Simulation summary

Nd2O2Se (neodymium oxyselenide) (No. 164) by SevenNet-l3i5 (machine-learned potential) (remark: not the ground state) => unit cell volume 98.74 Å³, number of formula units Z 1, volume per atom 19.75 Å³
21R-SiC (R3m) by DFT (PBEsol) => cell volume V (hexagonal axes, 42 atoms) 434.8 Å³